Computed values

CdMgSe$_2$ (R3m, #160), Co incorporated on the Mg sublattice, in the growth environment that most promotes this defect
functional: r2SCAN+rVV10 with HSE06 band edges
formation energy ΔE$_f$ with the Fermi level at the center of the bandgap: 0.26 eV